Computed values

monoclinic Cu₂GaS₂Te (Cc)
functional: r²SCAN
single-crystal elastic constant C46: -9.9 GPa

YbMn4Al8 (I4/mmm)
functional: r²SCAN
single-crystal elastic constant C11: 226 GPa
single-crystal elastic constant C12: 24.7 GPa
single-crystal elastic constant C13: 28.8 GPa
single-crystal elastic constant C33: 187 GPa
single-crystal elastic constant C44: 74.7 GPa
single-crystal elastic constant C66: 71.3 GPa

tetragonal BrCl₅Cs₂Pt (I4mm)
functional: r²SCAN+rVV10
single-crystal elastic constant C11: 29.1 GPa
single-crystal elastic constant C12: 7.1 GPa
single-crystal elastic constant C13: 12.0 GPa
single-crystal elastic constant C33: 23.0 GPa
single-crystal elastic constant C44: 11.5 GPa
single-crystal elastic constant C66: 7.5 GPa

CTAS (CTAS)
functional: r²SCAN
single-crystal elastic constant C11: 165 GPa
single-crystal elastic constant C12: 74.6 GPa
single-crystal elastic constant C13: 80.3 GPa
single-crystal elastic constant C33: 241 GPa
single-crystal elastic constant C44: 51.3 GPa
single-crystal elastic constant C14: -1.0 GPa

monoclinic calcium magnesium metasilicate (C2/c)
functional: r²SCAN
single-crystal elastic constant C44: 67.0 GPa
single-crystal elastic constant C55: 42.5 GPa
single-crystal elastic constant C66: 61.9 GPa
single-crystal elastic constant C15: 28.5 GPa
single-crystal elastic constant C25: 8.2 GPa
single-crystal elastic constant C35: 13.6 GPa

La8P4S3 (C2/m)
functional: r²SCAN+rVV10
single-crystal elastic constant C44: 29.3 GPa
single-crystal elastic constant C55: 29.4 GPa
single-crystal elastic constant C66: 28.8 GPa
single-crystal elastic constant C15: 0.6 GPa
single-crystal elastic constant C25: 0.7 GPa
single-crystal elastic constant C35: 0.6 GPa

triclinic Ba₁₆N₁₉Nb₅ (P1̄)
functional: r²SCAN
single-crystal elastic constant C44: 25.9 GPa
single-crystal elastic constant C55: 27.2 GPa
single-crystal elastic constant C66: 29.5 GPa
single-crystal elastic constant C14: -0.3 GPa
single-crystal elastic constant C15: -1.4 GPa
single-crystal elastic constant C16: 2.4 GPa

trigonal AlGe₂YZn (P3m1)
functional: r²SCAN
single-crystal elastic constant C11: 161 GPa
single-crystal elastic constant C12: 45.4 GPa
single-crystal elastic constant C13: 39.3 GPa
single-crystal elastic constant C33: 146 GPa
single-crystal elastic constant C44: 36.8 GPa
single-crystal elastic constant C14: 8.5 GPa

RuPdPt2 (P4/mmm)
functional: r²SCAN
single-crystal elastic constant C11: 410 GPa
single-crystal elastic constant C12: 172 GPa
single-crystal elastic constant C13: 205 GPa
single-crystal elastic constant C33: 342 GPa
single-crystal elastic constant C44: 116 GPa
single-crystal elastic constant C66: 100 GPa

monoclinic Ag₅Al₆ (C2/m)
functional: r²SCAN
single-crystal elastic constant C44: 43.9 GPa
single-crystal elastic constant C55: 40.2 GPa
single-crystal elastic constant C66: 43.0 GPa
single-crystal elastic constant C15: 0.5 GPa
single-crystal elastic constant C25: 0.5 GPa
single-crystal elastic constant C35: 3.1 GPa

rhombohedral nickel trifluoride (R3̄)
functional: r²SCAN+U
single-crystal elastic constant C15: -10.1 GPa

triclinic As₄Nd₂O₉ (P1̄)
functional: r²SCAN
single-crystal elastic constant C45: 0.2 GPa
single-crystal elastic constant C46: 4.0 GPa
single-crystal elastic constant C56: -3.6 GPa